Ba₅Ga₂O₅Pt₂(112) slab [#139] / PBEsol / electron work function: 2.18 eV
Ge₆NiSc₂(150) slab [#65], no spin / r2SCAN / electron work function: 4.10 eV
Cu₂NaSi₂(102) slab [#139] / r2SCAN / electron work function: 3.72 eV
S₂SnTa(10-11) slab [#194], terminated by half a plane of S over S and Ta / r2SCAN / electron work function: 4.46 eV
CrNb4S8 [P63/mmc], (10-11) surface, ending in half a plane of S over Cr, 2 S, 2 S and 4 Nb / r2SCAN / electron work function: 5.38 eV
Re₂Ta₃(110) slab [#139] / r2SCAN / electron work function: 4.71 eV
CuMo₅Nb₆(001) slab [#71], 13.5 Å film / r2SCAN+SOC / electron work function: 4.72 eV
AlLa₄Si₃(001) slab [#25], terminated by La over Si and Al / r2SCAN / electron work function: 2.12 eV
B2 AgSc(110) slab [#221], 9.6 Å film / r2SCAN / electron work function: 3.67 eV
CrTe₂Tl(10-11) slab [#164], terminated by half a plane of Tl over Te / r2SCAN+rVV10 / electron work function: 4.47 eV
CdNa₂Sb₂Yb(010) slab [#26], terminated by Sb over Na / r2SCAN+rVV10 / electron work function: 3.96 eV
Ir2Ge3 [R-3c], (01-12) surface / r2SCAN / electron work function: 4.48 eV